DFT results

Within r2SCAN+rVV10, P42/nmc Nb4O5(100) on Pm-3m HfIr3(110) is found to have a work of separation W$_{sep}$ of 4.81 J/m², a minimum atom–atom distance between film and substrate of 2.12 Å and a work function of the film minus that of the substrate of -0.87 eV.
Within r2SCAN+rVV10, orthorhombic LaYO$_3$ (100)/orthorhombic Rh$_2$S$_3$ (001) is found to have a work of separation W$_{sep}$ of 1.61 J/m², a minimum atom–atom distance between film and substrate of 2.13 Å and an interfacial dipole energy of -2.10 eV.
hexagonal Re (10-11)/cubic ZnS (110) was studied in r2SCAN+rVV10 (remark: this method failed a lab check: work of separation), where its work of separation W$_{sep}$ equals 2.35 J/m².
hexagonal ScAl$_3$C$_3$ (0001)/InSe (0001) (P-6m2) was studied in r2SCAN+rVV10, where its work of separation W$_{sep}$ equals 0.78 J/m² and its minimum atom–atom distance between film and substrate equals 2.98 Å.